First-principles data

TaAu3 [Pm-3m] was studied in DFT-r2SCAN, where its density ρ equals 17.99 g/cc, its energy above the lowest-energy combination of other phases equals 369 meV/atom, its cohesive energy per atom equals 4.26 eV/atom and its D(EF) equals 0.96 per eV per atom. amorphous Si0.63Sr0.2Mg0.17O1.63 was studied in r²SCAN+rVV10 (remark: a learned potential made the glass), where its density ρ equals 2.955 g/cc, its Young modulus equals 68.295 GPa, its mean number of nearest neighbours around a cation equals 4.638, its mean bond distance equals 1.976 Å and its energy of formation from the elements equals -3.059 eV/atom. Within DFT-r2SCAN, Fe8Co2Si [C2/m, #12] is found to have a density ρ of 7.80 g/cc, an energy above the lowest-energy combination of other phases of 53 meV/atom, a cohesive energy per atom of 4.80 eV/atom and a D(EF) of 0.46 per eV per atom. SrAg2F4 [I4/mmm, #139] was studied in r²SCAN+rVV10, where its density ρ equals 6.22 g/cc and its cohesive energy per atom equals 4.15 eV/atom. Within r²SCAN+rVV10, amorphous Hf0.76La0.14Al0.1Ox (remark: a learned potential made the glass) is found to have a density ρ of 8.511 g/cc, a Young modulus of 143.409 GPa, a mean number of nearest neighbours around a cation of 6.328, a mean bond distance of 2.151 Å and an energy of formation from the elements of -3.706 eV/atom. Within r²SCAN+rVV10, LiPF6·3H2O [P6_3mc, #186] is found to have a density ρ of 2.27 g/cc, an energy above the lowest-energy combination of other phases of 10 meV/atom and a cohesive energy per atom of 3.93 eV/atom. Hf4RhN2 [I4/mmm, #139] was studied in DFT-PBEsol, where its density ρ equals 13.86 g/cc, its energy above the lowest-energy combination of other phases equals 72 meV/atom and its D(EF) equals 0.55 per eV per atom. amorphous Sn0.71Al0.15In0.14O1.86 was studied in r²SCAN+rVV10 (remark: a learned potential made the glass), where its density ρ equals 6.277 g/cc, its Young modulus equals 134.325 GPa, its mean number of nearest neighbours around a cation equals 5.742, its mean bond distance equals 2.053 Å and its energy of formation from the elements equals -1.932 eV/atom. Within DFT-r2SCAN, Fe3RhO [Pm-3m, #221] is found to have a density ρ of 8.14 g/cc. Within DFT-r2SCAN, Co8As [I4/mmm] is found to have a density ρ of 9.08 g/cc, an energy above the lowest-energy combination of other phases of 108 meV/atom, a cohesive energy per atom of 4.46 eV/atom and a D(EF) of 0.96 per eV per atom. CaMn3Si2O8 [Pmn2_1, #31] was studied in r²SCAN+U, where its density ρ equals 3.77 g/cc and its energy above the lowest-energy combination of other phases equals 3 meV/atom. WMoO6 [P4/nmm] was studied in r²SCAN+U, where its density ρ equals 5.55 g/cc and its energy above the lowest-energy combination of other phases equals 23 meV/atom. Within r²SCAN+rVV10, Bi2(SO4)3 [C2/c, #15] is found to have a density ρ of 4.96 g/cc, an energy above the lowest-energy combination of other phases of -34 meV/atom and a cohesive energy per atom of 4.37 eV/atom. Experiment gives Bi2(SO4)3 (phase not stated) a density of 5.08 g/cm³. Within DFT-r2SCAN, NaSrHO [Amm2, #38] is found to have a density ρ of 3.31 g/cc, an energy above the lowest-energy combination of other phases of 40 meV/atom and a cohesive energy per atom of 3.60 eV/atom. Within DFT-r2SCAN, barium tetragermanate-type BaSi4O9 [P321, #150] is found to have a density ρ of 3.98 g/cc, an energy above the lowest-energy combination of other phases of 30 meV/atom and a cohesive energy per atom of 6.39 eV/atom. Within DFT-r2SCAN, Lu4B3C4 [P-1, #2] is found to have a density ρ of 9.40 g/cc.